{"formula": "cubic CuFe4AlS8 (copper iron aluminum sulfide)", "sg": "F-43m", "case": "(110)-oriented surface", "xc": "r2SCAN", "work function [eV]": 5.80}